Simulation summary

DFT-r2SCAN run on KFeVS3 (space group P21/m, no. 11) finished: energy above hull = 18 meV/atom, cohesive energy = 4.30 eV/atom, density = 3.22 g/cm³
r2SCAN+U run on Rb2MnP4O12 (space group P21/c, no. 14) finished: energy above hull = 0.0 meV/atom, density = 3.18 g/cm³
r2SCAN+U run on Li2V2F7 (space group P-1) finished: energy above hull = 72 meV/atom, density = 3.00 g/cm³
DFT-r2SCAN run on NaTlHgF6 (space group P42nm, no. 102) finished: energy above hull = 29 meV/atom, cohesive energy = 3.08 eV/atom, density = 6.37 g/cm³, formation energy with spin-orbit coupling = -2.072 eV/atom